First-principles data

[r2SCAN] CaAgTl in P-6m2, (0001) surface: γ_surf = 0.71 J/m²
[r2SCAN] B20 nickel monosilicide, +3% shear strain between [001] and [110]: average DOS within approximately ±0.2 eV of the Fermi level = 0.308 states/eV per atom, energy relative to the unstrained structure = 2.479 meV/atom, shear stress = 2.191 GPa
[r2SCAN] LaY3Rh4 in R-3m: number of electrons in occupied 4d states per Rh atom = 8.4, band center ε_4d − EF of occupied Rh states = -2.36 eV
[PET-MAD-S 1.6 (machine-learned potential)] monoclinic AgAuBi2Sr2 in Cm, #8: B0 = 40 GPa